DFT results

Formula; Space group; Theory; Result
TaMoSe₄; No. 12; rev-vdW-DF2; "unit cell volume 508.7 Å³; number of atoms in the cell 24"
SrSn₅Te₆; No. 12; PET-OMat-S (machine-learned potential); unit cell volume (Z = 2) 817.1 Å³
CuCdAlTe₃; No. 8; r2SCAN+rVV10; unit cell volume (12 atoms) 352.2 Å³
Ir₃Se₂Te₄; No. 12; SevenNet-l3i5 (machine-learned potential); "unit cell volume 414.1 Å³; number of atoms in the cell 18"
HfTi₂O; No. 65; r2SCAN; volume of the conventional unit cell (8 atoms) 116.0 Å³
Hf₂TaC₂; No. 166; PBEsol; unit-cell volume (hexagonal axes, 15 atoms) 206.9 Å³
BaGa₂; No. 74; r2SCAN; cell volume (Z = 4) 310.0 Å³
Ti₃Au; No. 123; HSE06; "cell volume V 68.11 Å³; number of atoms in the cell 4; volume per atom 17.03 Å³"